DFT results

Ti3O5 in C2/m; r²SCAN+U; mean onsite force constant of the titanium atoms 290 N/m; mean onsite force constant of the oxygen atoms 204 N/m
cubic In₇Pt₃ in Im-3m, no. 229; r²SCAN; mean onsite force constant of the platinum atoms 130 N/m; mean onsite force constant of the indium atoms 93 N/m
AgMgInSe3 in Cm; r²SCAN+rVV10; mean onsite force constant of the silver atoms 49 N/m; mean onsite force constant of the magnesium atoms 98 N/m; mean onsite force constant of the indium atoms 140 N/m; mean onsite force constant of the selenium atoms 119 N/m
orthorhombic Au₄Tl₂S₃ in Pmmn, no. 59; r²SCAN; mean onsite force constant of the thallium atoms 28 N/m; mean onsite force constant of the gold atoms 122 N/m; mean onsite force constant of the sulfur atoms 159 N/m
GeSiON2 in P21; r²SCAN; mean onsite force constant of the germanium atoms 533 N/m; mean onsite force constant of the silicon atoms 625 N/m; mean onsite force constant of the oxygen atoms 334 N/m; mean onsite force constant of the nitrogen atoms 437 N/m
KNd2NbO6 in C2/m; r²SCAN; mean onsite force constant of the potassium atoms 58 N/m; mean onsite force constant of the neodymium atoms 210 N/m; mean onsite force constant of the niobium atoms 615 N/m; mean onsite force constant of the oxygen atoms 185 N/m
tetragonal Al₂CuAgTe₄ in I-42m, no. 121; r²SCAN+rVV10; mean onsite force constant of the silver atoms 63 N/m; mean onsite force constant of the copper atoms 70 N/m; mean onsite force constant of the aluminum atoms 127 N/m; mean onsite force constant of the tellurium atoms 127 N/m
tetragonal SnCdTl₂S₄ in I-42m, no. 121; r²SCAN+rVV10; mean onsite force constant of the thallium atoms 28 N/m; mean onsite force constant of the cadmium atoms 88 N/m; mean onsite force constant of the tin atoms 227 N/m; mean onsite force constant of the sulfur atoms 101 N/m
tetragonal BeMgS₂ in I-42d, no. 122; r²SCAN; mean onsite force constant of the magnesium atoms 120 N/m; mean onsite force constant of the beryllium atoms 124 N/m; mean onsite force constant of the sulfur atoms 156 N/m
CsK(ClO4)2 in R-3m; r²SCAN; mean onsite force constant of the cesium atoms 26 N/m; mean onsite force constant of the potassium atoms 39 N/m; mean onsite force constant of the chlorine atoms 1325 N/m; mean onsite force constant of the oxygen atoms 345 N/m
SrZrSi2O7 in C2; r²SCAN; mean onsite force constant of the strontium atoms 150 N/m; mean onsite force constant of the zirconium atoms 378 N/m; mean onsite force constant of the silicon atoms 712 N/m; mean onsite force constant of the oxygen atoms 300 N/m
rhombohedral ordered Bi₂Te₁.₅Se₁.₅ in R3m, no. 160; r²SCAN+rVV10; mean onsite force constant of the bismuth atoms 81 N/m; mean onsite force constant of the tellurium atoms 80 N/m; mean onsite force constant of the selenium atoms 63 N/m
CsClO4 in Pnma; r²SCAN; mean onsite force constant of the cesium atoms 31 N/m; mean onsite force constant of the chlorine atoms 1319 N/m; mean onsite force constant of the oxygen atoms 342 N/m
hexagonal Mg₃BN₃ in P6₃/m, no. 176; r²SCAN; mean onsite force constant of the magnesium atoms 167 N/m; mean onsite force constant of the boron atoms 423 N/m; mean onsite force constant of the nitrogen atoms 302 N/m
monoclinic Se₂Cl₂ in P2₁/c, no. 14; r²SCAN+rVV10; mean onsite force constant of the selenium atoms 142 N/m; mean onsite force constant of the chlorine atoms 65 N/m
rhombohedral PrRbS₂ in R-3m, no. 166; r²SCAN+rVV10; mean onsite force constant of the rubidium atoms 37 N/m; mean onsite force constant of the praseodymium atoms 126 N/m; mean onsite force constant of the sulfur atoms 84 N/m